Formula & Method & Remark & Result \\
\hline
amorphous Nb35Ti7Te58 oxide & r²SCAN+rVV10 & a learned potential made the glass; this method failed its lab check; its conductivities tend to be low & thermal conductivity at 100 K from Allen-Feldman theory 0.332 W/(m·K); thermal conductivity at 150 K from Allen-Feldman theory 0.446 W/(m·K); thermal conductivity at 200 K from Allen-Feldman theory 0.528 W/(m·K); thermal conductivity at 250 K from Allen-Feldman theory 0.586 W/(m·K); thermal conductivity at 400 K from Allen-Feldman theory 0.681 W/(m·K); thermal conductivity at 500 K from Allen-Feldman theory 0.712 W/(m·K) \\
a-Al$_{2}$O$_{3}$-Y$_{2}$O$_{3}$-ZrO$_{2}$ (molar ratio 44.6:33.9:21.4) & r²SCAN+rVV10 & a learned potential made the glass; this method failed its lab check; its conductivities tend to be low & thermal conductivity at 600 K from Allen-Feldman theory 1.20 W/(m·K) \\
a-As$_{50}$Te$_{33}$Sn$_{10}$Sb$_{7}$ & r²SCAN+rVV10 & a learned potential made the glass; this method failed its lab check; its conductivities tend to be low & thermal conductivity at 600 K from Allen-Feldman theory 0.158 W/(m·K) \\
a-Al$_{2}$O$_{3}$-HfO$_{2}$-SiO$_{2}$ (molar ratio 37.9:48.3:13.8) & r²SCAN+rVV10 & a learned potential made the glass; this method failed its lab check; its conductivities tend to be low & thermal conductivity at 100 K from Allen-Feldman theory 0.375 W/(m·K); thermal conductivity at 150 K from Allen-Feldman theory 0.570 W/(m·K); thermal conductivity at 200 K from Allen-Feldman theory 0.727 W/(m·K); thermal conductivity at 250 K from Allen-Feldman theory 0.845 W/(m·K); thermal conductivity at 400 K from Allen-Feldman theory 1.05 W/(m·K); thermal conductivity at 500 K from Allen-Feldman theory 1.11 W/(m·K) \\
a-ZnO-In$_{2}$O$_{3}$ (26.6 mol% In$_{2}$O$_{3}$, balance ZnO) & r²SCAN+rVV10 & a learned potential made the glass; this method failed its lab check; its conductivities tend to be low & thermal conductivity at 600 K from Allen-Feldman theory 0.895 W/(m·K) \\
a-HfO$_{2}$-SiO$_{2}$-Al$_{2}$O$_{3}$ (molar ratio 87.2:10.3:2.6) & r²SCAN+rVV10 & a learned potential made the glass; this method failed its lab check; its conductivities tend to be low & thermal conductivity at 600 K from Allen-Feldman theory 0.953 W/(m·K) \\
a-Si$_{0.29}$C$_{0.42}$H$_{0.29}$ (2.321 g/cm3) & r²SCAN+rVV10 & a learned potential made the glass; this method failed its lab check; its conductivities tend to be low & thermal conductivity at 600 K from Allen-Feldman theory 1.16 W/(m·K) \\
a-Al$_{2}$O$_{3}$-HfO$_{2}$ (molar ratio 60:40) & r²SCAN+rVV10 & a learned potential made the glass; this method failed its lab check; its conductivities tend to be low & thermal conductivity at 100 K from Allen-Feldman theory 0.409 W/(m·K); thermal conductivity at 150 K from Allen-Feldman theory 0.645 W/(m·K); thermal conductivity at 200 K from Allen-Feldman theory 0.833 W/(m·K); thermal conductivity at 250 K from Allen-Feldman theory 0.976 W/(m·K); thermal conductivity at 400 K from Allen-Feldman theory 1.22 W/(m·K); thermal conductivity at 500 K from Allen-Feldman theory 1.30 W/(m·K) \\